First-principles data

I4/mmm Hf3Te2(001) on F-43m InSb(110) by r²SCAN+rVV10 with HSE06 band edges (remark: this method failed a lab check: a barrier's change between two metals on one substrate) => n-SBH -0.22 eV, p-SBH 0.31 eV
Ti$_3$Sn [Pm$\bar{3}$n, No. 223] by r²SCAN => real part of the dielectric function at 633 nm 1.5, imaginary dielectric function ε$_2$(633 nm) 22
Li$_2$AmN$_2$ [P$\bar{3}$m1, No. 164] by r²SCAN => total magnetic moment per atom 1.00 μB per atom
Ti2As [Pnma] by r²SCAN => abs. cross section per particle volume (small sphere in water, 400–700 nm) 15 μm²/μm³, abs. cross section per particle volume (small sphere in water, 700–1350 nm) 5.2 μm²/μm³
AlBN2 [P21] by r²SCAN => calculated band-gap energy 2.58 eV
Sr$_4$GaBi$_4$ [P4$_2$/nmc, No. 137] by r²SCAN+rVV10 => L* (CIELAB colour) 66, redness (a*) 0.00, CIELAB yellow-blue coordinate b* -2, CIELAB chroma 2
Sr$_2$AgHgBi$_2$ [P3m1, No. 156], (0001) biaxial strain, ε$_∥$ = +1.5%, ε$_⊥$ = 0 by DFT-LDA => DOS within ~0.4 eV of E$_F$ 0.281 states/eV per atom
Nb$_3$TiC$_2$Sn$_2$ [P3m1, No. 156] by r²SCAN+SOC => mean atomic volume 15.7 Å3/atom